DFT results

| Formula | Symmetry | Method | Remark | Result |
|---|---|---|---|---|
| NaCrP2S6 | P21/c, monoclinic | r2SCAN | - | total spin moment per formula unit 0.00 μB |
| InTe (indium telluride) | R3m, rhombohedral | HSE06+D3 | - | total magnetic moment 0.00 μB per formula unit |
| Na2MnTeO6 | R3, rhombohedral | r²SCAN+U | the magnetic order is undecided | magnetic moment 3.0 μB per formula unit |
| Na2TiCrSe4 | P2/m | HSE06 | - | net magnetic moment 4.0 μB/formula unit |
| HfNbN2 (hafnium niobium nitride) | R-3m, rhombohedral | r2SCAN | - | net magnetic moment per formula unit 0.00 μB |
| MgNi2RhC | P4/mmm | r2SCAN | - | total magnetic moment 0.00 μB/formula unit |
| ReO3-type UO3 | - | r²SCAN+rVV10 | - | magnetic moment 0.00 μB per formula unit |
| Pd2Sb3Te | P-3m1, trigonal | r²SCAN+rVV10 | - | net moment 0.00 μB per formula unit |
| Sc2MoO6 (scandium molybdenum oxide) | P42/mnm, tetragonal | r2SCAN | - | total spin moment per formula unit 0.00 μB |
| CsTlFeBr4 (cesium thallium iron bromide) | P21/m, monoclinic | r²SCAN+U+rVV10 | - | total magnetic moment 0.00 μB/formula unit |
| Ni2Mo3O8 (nickel molybdenum oxide) | P63mc, hexagonal | MS2 | - | magnetic moment per formula unit 0.00 μB |
| Hf2Fe5SiB2 | P4/mbm, tetragonal | r2SCAN | - | magnetic moment 2.48 μB/formula unit |